Calculated properties

* Ba2IrBiO6 (P-1): HSE formation energy -1.7 eV per atom